DFT results

LaNiRuSi2 [I-4m2] by TM => ΔE_f -0.85 eV/atom
CeCrP2N6 [C2/c] by r²SCAN => average volume per atom 10.6 A^3/atom
Ni0.746Cu0.254 [Fm-3m], randomly mixed alloy by r²SCAN => average magnitude of the local Ni spin moment (atomic spheres) 0.70 μB
Ba2ZnSnTe5 [Cmc21] by r2SCAN+rVV10 => electronic density of states at the Fermi level N(E_F) 0.19 per eV per atom
NaCuTiS3 [Pnma] by r²SCAN => m_e* 1.50 mₑ
C32H28CuN4O8 [P-1] by r2SCAN+rVV10 => width of the fully spin-polarized energy window below the VBM 0.10 eV, energy of the other spin channel's band edge above the conduction band minimum 0.02 eV
Tb2Te3 [Fddd] by r2SCAN+rVV10 => average volume per atom 34.7 A^3/atom
CaMg2WN4 [Pmn21], at 600 K by r²SCAN => lattice thermal conductivity along the a axis within a single 100 nm grain 6.1 W/(m K), κ_L along b in a single 100 nm grain 3.6 W/(m K), lattice contribution to the thermal conductivity along c within one grain of size 100 nm 5.3 W/(m K)
HfFeRhIn [F-43m] by r²SCAN => shortest Fe–In bond length 2.77 Å, shortest Hf–Fe bond length 2.77 Å
KPrTe2(10-14)/rhombohedral Ga2O3(10-11) interface by r2SCAN+rVV10 with HSE06 band edges (remark: 4f levels left out) => valence band lineup (KPrTe2 measured from Ga2O3) 3.32 eV, conduction band lineup (KPrTe2 measured from Ga2O3) 0.288 eV
Ba3Sr [I4/mmm] by PBEsol => electrical resistivity at 300 K 76.3 μΩ-cm
Ti3VAl2N2 [P3m1] by MS1 (remark: doubtful: it includes the strain energy of another functional's geometry) => ΔE_f -1.09 eV/atom
RuV3S6 [P6322] by r²SCAN => ruthenium electric field gradient (V_zz) 4.40 ×10²¹ V/m², EFG asymmetry parameter η at the Ru site 0.00, modulus of the ruthenium nuclear quadrupole coupling e²Qq/h 48.9 MHz, highest nuclear quadrupole resonance frequency of ruthenium 14.7 MHz, sulfur electric field gradient (V_zz) 4.01 ×10²¹ V/m², EFG asymmetry parameter η at the S site 0.35
alpha-LiNH2 by r²SCAN => most intense Raman peak 3429 1/cm, % of total integrated Raman intensity in the dominant peak 36, Raman scattering efficiency of the most intense mode 190 ×10⁻⁹ per cm per sr, Raman scattering efficiency dS/dΩ summed over all modes 530 ×10⁻⁹ per cm per sr, mean ε_∞ 2.60
Sr2CoO4 [I4/mmm] by r2SCAN+U => real part of the dielectric function at 633 nm 7.2, imaginary part of the relative permittivity at 633 nm 5.0
Sc2PtAg [P4/mmm] by r²SCAN => Drude plasma energy ħΩ_p 5.57 eV, v_F,rms 5.80 ×10⁵ m/s, ρλ 9.69 ×10⁻¹⁶ Ω m², lowest plasma frequency ω_p 5.44 eV, maximum plasma frequency 5.83 eV, ρ × λ (best axis) 9.02 ×10⁻¹⁶ Ω m²